orthorhombic LuCu5S4 (space group No. 31); r²SCAN; volume of the conventional unit cell (20 atoms) 346.4 Å³
monoclinic Ca2ZrTiAs4 (space group No. 10); r²SCAN; volume of the conventional unit cell 177.4 Å³; number of formula units Z 1
hexagonal Ti2VC2Si (space group No. 186); rSCAN; volume of the conventional unit cell 136.8 Å³; number of formula units Z 2; volume per atom 11.40 Å³
cubic Ni3Sb (space group No. 221); PET-OMat-S (machine-learned potential); volume of the conventional unit cell 51.54 Å³; number of atoms in the cell 4
trigonal SrRhO6I (space group No. 149); r²SCAN+rVV10; volume of the conventional unit cell 124.8 Å³; number of formula units Z 1
K4FeTe3 (space group P213); r²SCAN+rVV10; volume of the conventional unit cell 1207 Å³; number of formula units Z 4
Li2HfWO6 (space group R3); PET-OMat-S+D3(BJ) (machine-learned potential); volume of the conventional unit cell (hexagonal axes, 30 atoms) 321.7 Å³
topaz-OH (Al2SiO4(OH)2) (space group No. 62); SCAN; volume of the conventional unit cell 354.2 Å³; number of atoms in the cell 44
In6Al (space group C2/m); PBE; volume of the conventional unit cell (14 atoms) 365.2 Å³; volume per atom 26.09 Å³
tetragonal BaCa2GaO4F (space group No. 140); HSE06; volume of the conventional unit cell (36 atoms) 494.2 Å³
cubic GeSiO4 (space group No. 216); r²SCAN; volume of the conventional unit cell 450.0 Å³; number of formula units Z 4; volume per atom 18.75 Å³
tetragonal La2TbAg (space group No. 139); PBEsol; volume of the conventional unit cell (16 atoms) 460.9 Å³; volume per atom 28.80 Å³
tetragonal CsCuBr3 (space group No. 139); PET-OMat-S (machine-learned potential); volume of the conventional unit cell (Z = 4) 661.4 Å³
orthorhombic CdTa2O6 (space group No. 44); PBEsol; volume of the conventional unit cell (Z = 2) 230.2 Å³
monoclinic FeGeVO5 (space group No. 15); r²SCAN+U; volume of the conventional unit cell 382.1 Å³; number of atoms in the cell 32; volume per atom 11.94 Å³
antifluorite Mg2C; LDA; volume of the conventional unit cell (12 atoms) 153.5 Å³; volume per atom 12.79 Å³
monoclinic CoNi2Cu5 (space group No. 12); r²SCAN; volume of the conventional unit cell 178.9 Å³; number of atoms in the cell 16
BaBi2O4 (space group C2/m); r²SCAN+rVV10; volume of the conventional unit cell (28 atoms) 527.2 Å³
trigonal PtCuNi (space group No. 156); N12; volume of the conventional unit cell (6 atoms) 76.36 Å³; volume per atom 12.73 Å³
fluorite-type AuGa2; LDA; volume of the conventional unit cell (Z = 4) 218.3 Å³; volume per atom 18.19 Å³
orthorhombic BaAuAgSn2 (space group No. 22); PBEsol; volume of the conventional unit cell 518.1 Å³; number of atoms in the cell 20
HfWTi2O8 (space group Cmmm); PBEsol; volume of the conventional unit cell (Z = 2) 266.0 Å³; volume per atom 11.08 Å³
MgZn3O4 (space group Cm); r²SCAN; volume of the conventional unit cell 189.0 Å³; number of atoms in the cell 16
tetragonal Ce2CoNiN (space group No. 123); WC; volume of the conventional unit cell 84.45 Å³; number of atoms in the cell 5
tetragonal TiSi (space group No. 123); MS2; volume of the conventional unit cell 28.58 Å³; number of atoms in the cell 2
triclinic C8H10N14O4 (space group No. 2); r²SCAN+D3(BJ); volume of the conventional unit cell (Z = 1) 347.9 Å³
rhombohedral Nb3Cr8Al (space group No. 160); r²SCAN; volume of the conventional unit cell (hexagonal axes) 484.6 Å³; number of atoms in the cell 36; volume per atom 13.46 Å³
Y3Sc7Ni4 (space group C2/m); r²SCAN; volume of the conventional unit cell (28 atoms) 602.8 Å³
Cs2S3 (space group Cmc21); PET-MAD-S 1.6 (machine-learned potential); volume of the conventional unit cell (20 atoms) 696.0 Å³; volume per atom 34.80 Å³
tetragonal BaPtPbF (space group No. 129); r²SCAN; volume of the conventional unit cell 198.4 Å³; number of atoms in the cell 8
hexagonal Mg7Cd (space group No. 187); SCAN; volume of the conventional unit cell 173.3 Å³; number of formula units Z 1
Sn8S2Se5Te (space group Pm); rev-vdW-DF2; volume of the conventional unit cell 436.5 Å³; number of atoms in the cell 16